With r²SCAN, we obtain for the copper thallium antimonide Cu2TlSb2 [I4/mmm] a cell volume V (10 atoms) of 229.9 Å³.

With r²SCAN, we obtain for LiZn2 intermetallic [P6/mmm] a volume of the conventional unit cell (3 atoms) of 43.90 Å³.

With PBEsol, we obtain for Tl2Bi intermetallic [P-3m1] a unit-cell volume of 89.13 Å³, a number of atoms in the cell of 3 and a volume per atom of 29.71 Å³.

With PBEsol, we obtain for Na4SeS3 [P3m1] a conventional cell volume of 178.7 Å³, a number of formula units Z of 1 and a volume per atom of 22.34 Å³.

With r2SCAN+rVV10, we obtain for ordered SiS0.5Te0.5Se [Cm] a unit cell volume of 353.7 Å³ and a number of atoms in the cell of 12.

With MACE-MPA-0+D3(BJ) (machine-learned potential), we obtain for ordered TiNCl0.5Br0.5 [Pmm2] a volume of the conventional unit cell of 104.1 Å³ and a number of atoms in the cell of 6.

With r2SCAN-L, we obtain for the barium indium iron fluoride BaInFeF6 [P3m1] a unit-cell volume of 133.1 Å³ and a number of formula units Z of 1.

With r²SCAN, we obtain for calcium metaniobate [C2/m] a unit cell volume of 248.0 Å³ and a number of atoms in the cell of 18.

With r2SCAN+D3(BJ), we obtain for Hf2N2O [C2/m] a unit-cell volume (20 atoms) of 267.2 Å³.

With PBEsol, we obtain for EuCaPBr [P2/m] a cell volume (8 atoms) of 211.9 Å³.

Calculations on Nb [Im-3m] with r²SCAN yield a unit cell volume of 36.64 Å³ and a number of atoms in the cell of 2.

Calculations on Mg4ZnS2Te2Se [Cm] with BEEF-vdW yield a cell volume (20 atoms) of 548.8 Å³.